Simulation summary

Task: estimate the r2SCAN+rVV10 result for C14H10O2N2Cl2 [P-1].
Answer: energy separation between the two highest valence bands 0.15 eV

Task: estimate the r²SCAN result for SrIrPdGa2 [I-4m2].
Answer: hyperbolic window width 0.00 eV and average interband ε₂ between 800 and 2500 nm 29

Task: estimate the HSE06 result for CdZn3Se2Te2 [Pm] (-3.6% biaxial strain in the (010) plane, other dimensions held).
Answer: lowest q = 0 optical phonon frequency ν_opt (minus sign if imaginary) 35.50 cm-1

Q: What does HSE06 + spin-orbit coupling give for holes in LaF3 [P63cm]?
A: The S (300 K, doping 1e+18 cm⁻³) is 615 μV/K, the S (300 K, doping 1e+19 cm⁻³) is 417 μV/K, the S (300 K, doping 1e+20 cm⁻³) is 228 μV/K and the S (300 K, doping 1e+21 cm⁻³) is 86 μV/K.

Q: What does HSE06 give for manganese molybdate (MnMoO4) [I-4]?
A: The maximum absolute site-projected moment within Mn spheres is 4.02 μB.

Q: What does r2SCAN+rVV10 give for the hexagonal V2AlC (0001)/hexagonal AuSn (0001) interface?
A: The ideal work of separation is 3.14 J/m², the shortest interatomic distance across the interface is 2.59 Å and the work function of V2AlC minus that of AuSn is 0.470 eV.

Q: What does r²SCAN give for K2BaPbF6 [P21/c]?
A: The shortest Pb–F distance is 2.43 Å, the shortest Ba–F distance is 2.55 Å and the shortest K–F distance is 2.64 Å.

Q: What does r2SCAN+rVV10 give for zinc selenite (ZnSeO3) [C2/m]?
A: The in-plane me* is 0.78 m_0, the n-type DOS effective mass is 0.95 m_0, the effective density of states at the conduction band edge at room temperature is 2.3e+19 per cm³, the spacing of the two lowest CBs is 0.80 eV, the effective mass of holes is 2.1 m_0 and the in-plane hole effective mass is 2.2 m_0.

Task: estimate the r²SCAN result for K2TiMo3O12 [R-3m].
Answer: EFG tensor eigenvalue Vzz for K -0.061 ×10²¹ V/m², EFG asymmetry (K) 0.00, magnitude of the K quadrupole coupling constant 0.089 MHz, highest NQR transition frequency for K 0.044 MHz, EFG tensor eigenvalue Vzz for Ti -0.87 ×10²¹ V/m² and EFG asymmetry (Ti) 0.00

Q: What does r²SCAN give for Sr3PtAg3 [C2/m]?
A: The plasma frequency ωp is 3.28 eV, the rms electron group velocity at EF is 5.31 ×10⁵ m/s, the resistivity–mean free path product (ρλ) is 26.1 ×10⁻¹⁶ Ω m², the lowest plasma frequency ωp is 2.92 eV, the largest intraband plasma frequency is 3.73 eV and the resistivity scaling figure of merit ρλ for the best axis is 21.2 ×10⁻¹⁶ Ω m².

Q: What does r2SCAN + spin-orbit coupling give for electron transport in Ag2HgSnTe2Se2 [Fmm2] (remark: The undoped crystal's own electrons and holes change the coefficient by 10 μV/K or more up to 10¹⁹ per cm³ at 300 K, up to 10¹⁹ at 600 K and up to 10²⁰ at 900 K, and the second set's often at heavier doping and lower temperature too. Those values hang on the overlap, and on giving electrons and holes the same relaxation time. r2SCAN can close a real gap. HSE06 gives these bands a gap of 0.12 eV)?
A: The maximum power factor per unit relaxation time (PF/τ) for Seebeck magnitudes ≥ 100 μV/K at room temperature is 3.0 ×10¹⁰ W/(m K² s), the maximum power factor per unit relaxation time (PF/τ) for Seebeck magnitudes ≥ 100 μV/K at 600 K is 7.9 ×10¹⁰ W/(m K² s) and the maximum power factor per unit relaxation time (PF/τ) for Seebeck magnitudes ≥ 100 μV/K at 900 K is 18 ×10¹⁰ W/(m K² s).

Task: estimate the r2SCANh result for magnesium indium sulfide (MgIn2S4) [Imma].
Answer: rigidity modulus μ of the isotropic aggregate 30.2 GPa, effective isotropic Young modulus Y 80.2 GPa and isotropic transverse contraction ratio 0.327

Q: What does r²SCAN give for La3CuAl3Sn2 [P-62m]?
A: The color coordinate L* is 80, the CIELAB a* is -1, the CIELAB b* (+ yellow, − blue) is 3 and the CIELAB chroma is 3.

Q: What does r2SCAN+rVV10 give for ordered Cs1.5K0.5WS4 [P-3m1]?
A: The n-type DOS effective mass is 3.6 m_0, the effective density of states at the conduction band edge at room temperature is 1.7e+20 per cm³, the spacing of the two lowest CBs is 0.12 eV, the effective mass of holes is 2.7 m_0, the hole DOS mass mdh is 10 m_0 and the effective valence band density of states (300 K) is 8.3e+20 per cm³.

Task: estimate the PET-OMat-S (machine-learned potential) result for CoMn8 [I4/mmm] (remark: not the ground state).
Answer: GH 81.53 GPa, Hill-averaged Young's modulus 191.6 GPa, stiffness matrix element C11 241.0 GPa, stiffness matrix element C12 -25.97 GPa, stiffness matrix element C13 74.61 GPa and stiffness matrix element C33 156.9 GPa

Q: What does r²SCAN give for KCaAsO4 [Cmcm]?
A: The density is 3.45 g/cc, the ΔE vs. competing phases is 8 meV/atom and the cohesion energy is 4.73 eV per atom.